- BaMgGa2Al in I-4m2: r²SCAN Al 3p orbital occupancy per atom 2.4, EF-referenced center of mass of the occupied Al 3p partial DOS -2.94 eV
- cubic hafnium carbide (100) deposited on cubic cobalt disilicide (111): r²SCAN+rVV10 work of separation W_sep 2.61 J m-2, minimum interfacial distance 1.92 Å, work function of the film minus that of the substrate -1.01 eV
- NiPt4Ag in P4/mmm: r²SCAN Ni–Pt nearest-neighbor distance 2.60 Å, dNN(Ag–Ag) 2.75 Å, dNN(Pt–Pt) 2.75 Å
- TeOF2 in P2_1, O(i) center, in the growth that favours it most: r²SCAN+rVV10 with HSE06 band edges (remark: further charges may be stable) defect formation energy at the valence band maximum (q = 0) 2.56 eV, defect formation energy at the valence band maximum (q = -2) 7.28 eV
- AlCrRhO6 in P4_2nm: r²SCAN (remark: without LO-TO splitting) highest optical phonon frequency at Γ 753 cm⁻¹
- YCoIn in C2/m: vdW-DF-cx (remark: doubtful: it includes the strain energy of another functional's geometry) formation energy from the elements -0.3 eV/atom
- BeMoN2 in P63mc: r²SCAN+SOC spin-splitting energy ΔE (VB) 0.00 meV, coefficient α of the SOC-induced valence-band spin splitting 0.10 eV Å, conduction band spin-splitting energy 27 meV
- C26H30O19 in C2: r²SCAN+rVV10 E above hull 209 meV per atom, cohesive energy (E_coh) 4.87 eV/atom, ρ 1.71 g cm⁻³
- La2Pd5Cu5 in Pmmm: r²SCAN worst-axis ρ0λ 21.9 ×10⁻¹⁶ Ω m²
- Pnma CaTiO3(001) on I-42d CuGaSe2(110): r²SCAN+rVV10 with HSE06 band edges valence band step from the substrate to the film -3.14 eV, conduction band step from the substrate to the film -0.579 eV
- Ba2VS4 in P2_1/m, (10-1) surface plane: r²SCAN+rVV10 surface energy 0.4 J m-2
- HfCu8Au3 in R3m: r²SCAN ηQ(Hf) 0.00
- WMo2O6 in P2_1/c: r²SCANh formation energy from the elements -2.1 eV/atom
- Co7Ni8Ga in I4/mmm: r²SCAN volume 11 Å³ per atom
- MoPd4 in I4/m: r²SCAN B0 219 GPa
- Zr2PtS4Se2 in P3m1: r²SCAN+D3(BJ) formation energy from the elements -1.4 eV/atom